r2SCAN predicts that KTaWO6 (Ima2, No. 46) has a unit cell volume (36 atoms) of 565.2 Å³.